Simulation summary

| Crystal | Symmetry | Functional | Result |
|---|---|---|---|
| ScTi3Fe8 | R3m | r2SCAN + SOC | E_MCA 0.0003 meV per magnetic atom; spin magnetization 0.97 T |
| RbKCrO3 | P-1 | r2SCAN + SOC | E_MCA 0.016 meV per magnetic atom; spin magnetization 0.24 T |
| C6H8MnN2O4S | Cmcm | r2SCAN + SOC | E_MCA 0.045 meV per magnetic atom |